Computed values

r2SCAN run on triclinic Li4P2O7 (lithium pyrophosphate) (P-1) finished: volume of the conventional unit cell (Z = 2) = 283.9 Å³
PET-OMat-S (machine-learned potential) run on CsCl-type DyMg finished: unit-cell volume = 54.02 Å³, number of formula units Z = 1
HSE06 run on tetragonal AlSmCaO4 (I4mm) finished: unit-cell volume = 160.4 Å³, number of formula units Z = 2
PBE+D3(BJ) run on rhombohedral Bi2Te3 (bismuth telluride) (R-3m) finished: volume of the unit cell (hexagonal axes) = 504.7 Å³, number of formula units Z = 3
r²SCAN+rVV10 run on orthorhombic AuKRb3Cl3 (Amm2) finished: unit cell volume = 472.3 Å³, number of atoms in the cell = 16
r²SCAN+U run on orthorhombic Co4CaO5 (Pnnm) finished: cell volume V (Z = 4) = 512.0 Å³, volume per atom = 12.80 Å³
HSE06 run on orthorhombic Nb3CON (Imm2) finished: unit cell volume = 275.9 Å³, number of atoms in the cell = 24
PBE run on scheelite-type lead molybdate finished: cell volume (24 atoms) = 373.9 Å³
MACE-MPA-0 (machine-learned potential) run on rhombohedral ZnCdSe2 (R3m) finished: cell volume (hexagonal axes) = 322.2 Å³, number of formula units Z = 3
rev-vdW-DF2 run on ZnGeO2 (Cmc21) finished: unit-cell volume (16 atoms) = 190.5 Å³, volume per atom = 11.91 Å³
r²SCAN+rVV10 run on Sc3CrC4 (Immm) finished: volume of the unit cell = 183.5 Å³, number of formula units Z = 2
r²SCAN+rVV10 run on orthorhombic ZrHfI6 (Pmn21) finished: conventional cell volume = 608.6 Å³, number of formula units Z = 2
HISS run on tetragonal GaRb2F5 (P4/mmm) finished: unit cell volume = 152.3 Å³, number of formula units Z = 1
PET-MAD-S 1.6 (machine-learned potential) run on monoclinic AuAgK4SbAs (Cm) finished: unit cell volume = 509.6 Å³, number of formula units Z = 2, volume per atom = 31.85 Å³
r2SCAN run on orthorhombic GaIrB (Cmcm) finished: unit cell volume = 150.8 Å³, number of atoms in the cell = 12
MACE-MPA-0 (machine-learned potential) run on orthorhombic CrHfN (Cmmm) finished: unit-cell volume (12 atoms) = 148.0 Å³, volume per atom = 12.33 Å³
LDA run on orthorhombic AlAgSr2 (Amm2) finished: cell volume V = 241.8 Å³, number of atoms in the cell = 8
r2SCAN run on triclinic Mn3Li2O7 (P-1) finished: unit cell volume = 234.5 Å³, number of atoms in the cell = 24, volume per atom = 9.770 Å³
r²SCAN+U run on tetragonal CrAlSbO6 (P42nm) finished: unit-cell volume = 179.1 Å³, number of atoms in the cell = 18
r2SCAN run on hexagonal Ag5Sr (P6/mmm) finished: volume of the unit cell (6 atoms) = 129.8 Å³, volume per atom = 21.63 Å³
r2SCAN run on Cr3Mo3Si2 (R-3) finished: cell volume (hexagonal axes, 48 atoms) = 623.7 Å³
PBE run on monoclinic TaSbO5 (P2/m) finished: conventional cell volume (14 atoms) = 197.2 Å³, volume per atom = 14.08 Å³
SevenNet-l3i5 (machine-learned potential) run on Na2WO4 (Fd-3m) finished: volume of the unit cell = 798.4 Å³, number of atoms in the cell = 56, volume per atom = 14.26 Å³
r²SCAN+rVV10+SOC run on orthorhombic Al5MoTi6 (Cmmm) finished: unit cell volume = 380.2 Å³, number of formula units Z = 2
rev-vdW-DF2 run on cubic GeS2 (germanium disulfide) (Pa-3) finished: volume of the conventional unit cell (Z = 4) = 219.2 Å³
r2SCAN run on Ca3AlAs3 (Cmce) finished: unit-cell volume (Z = 8) = 1414 Å³
PBEsol run on orthorhombic AuRbS (Cmcm) finished: conventional cell volume = 352.5 Å³, number of atoms in the cell = 12
r2SCAN run on cubic V6GeAs (Pm-3) finished: unit cell volume = 105.2 Å³, number of atoms in the cell = 8, volume per atom = 13.15 Å³
r²SCAN0 run on orthorhombic Li2GeO3 (lithium metagermanate) (Cmc21) finished: conventional cell volume (24 atoms) = 248.4 Å³
HSE06 run on tetragonal CuAuPd2 (P4/mmm) finished: volume of the conventional unit cell = 59.85 Å³, number of atoms in the cell = 4
r2SCAN run on monoclinic NpLiF5 (C2/c) finished: cell volume = 471.0 Å³, number of formula units Z = 4, volume per atom = 16.82 Å³
rVV10 run on trigonal HfP2O6F2 (P-3m1) finished: cell volume V = 151.8 Å³, number of formula units Z = 1